DFT results

With r²SCAN+SOC, we obtain for tetragonal ordered MnCoPdGa0.5Al0.5 in P-4m2 an orbital contribution to the Co magnetic moment with spins oriented along the c axis of 0.041 μB and a Co orbital moment for magnetization along the a axis of 0.041 μB.
Calculations on tetragonal ordered Cs0.5Rb0.5EuBi in P4mm with r²SCAN+SOC yield an orbital contribution to the Eu magnetic moment with spins oriented along the c axis of -0.063 μB.
Calculations on orthorhombic MnTi2Si2 in Immm with r²SCAN+SOC yield a Ti orbital moment for magnetization along the b axis of -0.004 μB and an orbital contribution to the Ti magnetic moment with spins oriented along the c axis of 0.001 μB.
With r²SCAN+SOC, we obtain for monoclinic VMnSe4 in P2/m a V orbital moment for magnetization along the b axis of -0.025 μB.
Calculations on tetragonal Au2PtMn in I4/mmm with r²SCAN+SOC yield a Mn orbital moment for magnetization along the a axis of 0.010 μB.
Calculations on orthorhombic CrZrP in Pnma with r²SCAN+SOC yield an orbital contribution to the Zr magnetic moment with spins oriented along the c axis of -0.003 μB and a Zr orbital moment for magnetization along the a axis of -0.002 μB.
Calculations on C15 Fe2Zr in Fd-3m with r²SCAN+SOC yield a Zr orbital moment for magnetization along the a axis of -0.014 μB and a Fe orbital moment for magnetization along the a axis of 0.038 μB.
With r²SCAN+SOC, we obtain for orthorhombic FeNa2Se2 in Ibam an orbital contribution to the Fe magnetic moment with spins oriented along the c axis of 0.059 μB, an orbital contribution to the Se magnetic moment with spins oriented along the c axis of 0.003 μB, a μ_orb of Fe (spins ∥ [140]) of 0.057 μB and a μ_orb of Se (spins ∥ [140]) of 0.002 μB.